{"formula": "MoNi3As3", "sg": "#186", "xc": "r²SCAN+rVV10", "unit-cell volume [Å³]": 202.0, "number of atoms in the cell": 14}
{"formula": "Ca2TcO4", "sg": "#139", "xc": "r²SCAN", "conventional cell volume (Z = 2) [Å³]": 176.5}
{"formula": "Li3Mn2Cu2P3", "sg": "#107", "xc": "r²SCAN", "volume of the conventional unit cell (Z = 2) [Å³]": 281.6}
{"formula": "CsRh5ZnP2", "sg": "#123", "xc": "r²SCAN", "unit cell volume [Å³]": 168.8, "number of atoms in the cell": 9}
{"formula": "RuRh", "sg": "P-6m2", "xc": "OFR2", "volume of the conventional unit cell [Å³]": 26.94, "number of formula units Z": 1, "volume per atom [Å³]": 13.47}
{"formula": "Sn3PbGe2Si2", "sg": "#5", "xc": "PET-OMAD-S (machine-learned potential)", "volume of the unit cell (16 atoms) [Å³]": 449.2}
{"formula": "Ti3GeO", "sg": "Cmcm", "xc": "r²SCAN", "unit cell volume [Å³]": 266.2, "number of formula units Z": 4}
{"formula": "PbSrZr2O6", "sg": "Cmmm", "xc": "SevenNet-0+D3(BJ) (machine-learned potential)", "volume of the unit cell [Å³]": 285.5, "number of atoms in the cell": 20, "volume per atom [Å³]": 14.27}
{"formula": "LiMn3Cr2O8", "sg": "#1", "xc": "r²SCAN+U", "unit cell volume (14 atoms) [Å³]": 146.7, "volume per atom [Å³]": 10.48}
{"formula": "Ti6Cd2Cu", "sg": "#69", "xc": "optPBE-vdW", "unit cell volume [Å³]": 631.5, "number of formula units Z": 4}
{"formula": "MgZn5S3Te3", "sg": "#156", "xc": "PET-OMAD-S (machine-learned potential)", "volume of the unit cell [Å³]": 289.3, "number of atoms in the cell": 12}
{"formula": "In2Al2NAs3", "sg": "P-4m2", "xc": "LAK", "conventional cell volume (Z = 1) [Å³]": 183.0, "volume per atom [Å³]": 22.87}
{"formula": "KNaBiSbSe4", "sg": "#5", "xc": "r²SCAN+rVV10", "cell volume V (16 atoms) [Å³]": 463.0}
{"formula": "Sr2HfSnO6", "sg": "#148", "xc": "r²SCAN", "cell volume V (hexagonal axes, Z = 3) [Å³]": 404.4, "volume per atom [Å³]": 13.48}
{"formula": "SbAlPAs", "sg": "R3m", "xc": "r²SCAN", "conventional cell volume (hexagonal axes, 24 atoms) [Å³]": 644.3}
{"formula": "Rb2NbSeBr3F2", "sg": "#42", "xc": "PBEsol", "unit cell volume (36 atoms) [Å³]": 1061}
{"formula": "Rb2Ag2TiSe4", "sg": "#21", "xc": "rMS-RPBEl", "volume of the conventional unit cell [Å³]": 562.2, "number of atoms in the cell": 18}
{"formula": "ordered K0.75Na0.25CuS", "sg": "#12", "xc": "PBEsol", "cell volume V (24 atoms) [Å³]": 486.7}
{"formula": "TlBaYBr6", "sg": "P-31c", "xc": "r²SCAN+rVV10", "volume of the conventional unit cell (18 atoms) [Å³]": 695.2, "volume per atom [Å³]": 38.62}
{"formula": "TaRuN2", "sg": "#150", "xc": "PBEsol", "volume of the conventional unit cell [Å³]": 130.6, "number of atoms in the cell": 12}
{"formula": "cubic CsPbF3", "sg": "#221", "xc": "LDA", "unit-cell volume (Z = 1) [Å³]": 105.0}
{"formula": "Al2Hf12Ge26O74(AsO6)(AsO4)", "sg": "#1", "xc": "r²SCAN", "unit cell volume (Z = 1) [Å³]": 1724}
{"formula": "MgPb3S4", "sg": "P3m1", "xc": "PBEsol", "unit-cell volume (8 atoms) [Å³]": 242.8}
{"formula": "RbMn(O2)Cl3", "sg": "#54", "xc": "r²SCAN+U+rVV10", "unit-cell volume [Å³]": 647.9, "number of formula units Z": 4, "volume per atom [Å³]": 23.14}